K2SnSeS (P21/m, #11) was studied in r2SCAN+rVV10, where its first-neighbor distance r(Sn–S) equals 2.47 Å, its first-neighbor distance r(Sn–Se) equals 2.71 Å and its first-neighbor distance r(K–S) equals 3.03 Å.

CaAgIn6 (Cmmm) was studied in r²SCAN, where its first-neighbor distance r(Ag–In) equals 2.88 Å, its dNN(In–In) equals 3.04 Å and its first-neighbor distance r(Ca–In) equals 3.31 Å.